DFT results

Yb4H4BrCl3 (I4mm); r2SCAN meta-GGA; cell volume V (24 atoms): 413.4 Å³
In5P4Sb (I-4); PET-MAD-S 1.6 (machine-learned potential); unit-cell volume (20 atoms): 546.3 Å³
BeZn2O3 (Imm2); MACE-MPA-0 (machine-learned potential); unit cell volume (Z = 2): 124.1 Å³
RhSiAs (P2_1/c); r2SCAN meta-GGA; unit cell volume: 193.0 Å³; number of atoms in the cell: 12
TaMo3S8 (Imm2); r²SCAN+D3(BJ); unit-cell volume (Z = 2): 437.0 Å³; volume per atom: 18.21 Å³
Zn3Al3O8 (R-3m); r2SCAN meta-GGA; unit cell volume (hexagonal axes, Z = 3): 407.4 Å³
Al5P2As2Sb (Imm2); PET-OMat-S (machine-learned potential); cell volume: 472.3 Å³; number of atoms in the cell: 20; volume per atom: 23.62 Å³
TiLi (P4/nmm); HSE06 hybrid DFT; unit cell volume: 75.48 Å³; number of formula units Z: 2
FePdAl2 (P4/mmm); DFT (PBEsol); conventional cell volume (Z = 1): 50.55 Å³; volume per atom: 12.64 Å³
Ga5SbAs4 (I-4); r2SCAN meta-GGA; volume of the unit cell: 477.6 Å³; number of atoms in the cell: 20
YGe3 (Cmcm); CHGNet 0.3.0 (machine-learned potential); unit cell volume: 339.0 Å³; number of formula units Z: 4
SrRu2P2 (I4/mmm); PET-OMAD-S (machine-learned potential); unit cell volume: 177.0 Å³; number of formula units Z: 2; volume per atom: 17.70 Å³